{"formula": "ZrRuNiAl", "sg": "F-43m", "xc": "vdW-DF3-opt2", "unit-cell volume (16 atoms) [Å³]": 236.8, "volume per atom [Å³]": 14.80}
{"formula": "Sn2GeSiSe8", "sg": "Cmm2", "xc": "DFT (LDA)", "cell volume [Å³]": 580.7, "number of formula units Z": 2}